Simulation summary

Q: What does DFT-LDA give for MgZn2Ga2O6 [Cm]?
A: The volume of the unit cell (Z = 2) is 238.7 Å³.

Q: What does r²SCAN+rVV10 give for AgSb2Se3Cl [P21/m]?
A: The unit cell volume (Z = 2) is 345.0 Å³ and the volume per atom is 24.64 Å³.

Q: What does r²SCAN give for LiVAs [Pnma]?
A: The volume of the unit cell is 177.0 Å³, the number of atoms in the cell is 12 and the volume per atom is 14.75 Å³.

Task: estimate the GGA-PBEsol result for ZrCoNiSi2 [I-4m2].
Answer: unit-cell volume (10 atoms) 133.0 Å³